First-principles data

When the potassium copper oxide K8Cu3O8 (space group P-1, No. 2) is calculated with r2SCAN, the unit-cell volume (19 atoms) is 313.1 Å³.

We ran PBEsol on BiLaO2Te (space group Fmm2, No. 42) and found that its volume of the unit cell is 412.7 Å³ and its number of atoms in the cell is 20.